{"compound": "barium tantalum oxynitride (BaTaO₂N)", "space_group": "Pmc2₁, #26", "method": "PBE", "net moment [μB/formula unit]": 0.00}
{"compound": "Zr6FeSe2", "space_group": "P-62m", "method": "r2SCAN", "net moment [μB/formula unit]": 1.20}
{"compound": "ZrSnBr6", "space_group": "P312", "method": "r2SCAN+rVV10", "net moment [μB/formula unit]": 0.00}
{"compound": "Co3RuAl2", "space_group": "Cm", "method": "PBEsol", "remark": "another spin order may be lower", "net moment [μB/formula unit]": 1.33}
{"compound": "sodium aluminate (NaAlO₂)", "space_group": "Fd3̄m, #227", "method": "r2SCAN", "net moment [μB/formula unit]": 0.00}
{"compound": "iron palladium (FePd)", "space_group": "Pm3̄m, #221", "method": "PBEsol", "remark": "not the ground state", "net moment [μB/formula unit]": 3.40}
{"compound": "WReTe4", "space_group": "P-6m2", "method": "rSCAN", "remark": "another spin order may be lower", "net moment [μB/formula unit]": 0.97}
{"compound": "Ba1 Bi3 K1 Na1 O13 Re1", "space_group": "P3̄, #147", "method": "vdW-DF-cx", "net moment [μB/formula unit]": 0.00}
{"compound": "Al2SnO4", "space_group": "Ama2", "method": "r2SCAN+rVV10", "net moment [μB/formula unit]": 0.00}
{"compound": "La2 S6 Sc1 Ti1", "space_group": "P2₁/c, #14", "method": "r2SCAN", "net moment [μB/formula unit]": 0.00}
{"compound": "Ba1 Pb1 Tl1", "space_group": "P3m1, #156", "method": "r2SCAN", "net moment [μB/formula unit]": 0.00}
{"compound": "Cu1 F8 Ta1", "space_group": "Cmcm, #63", "method": "r2SCAN+rVV10", "remark": "the magnetic order is undecided", "net moment [μB/formula unit]": 2.0}
{"compound": "Bi3 Cu2 O14 Sb3", "space_group": "C2/m, #12", "method": "r2SCAN+U", "net moment [μB/formula unit]": 0.00}
{"compound": "O6 Pb1 Sr4", "space_group": "R3̄c, #167", "method": "r2SCAN", "net moment [μB/formula unit]": 0.00}
{"compound": "lithium vanadium fluorophosphate (LiV(PO₄)F)", "space_group": "P1̄, #2", "method": "r2SCAN+U", "remark": "the magnetic order is undecided", "net moment [μB/formula unit]": 2.0}
{"compound": "CsAuTe2Se", "space_group": "C2/c", "method": "r2SCAN+rVV10", "net moment [μB/formula unit]": 0.00}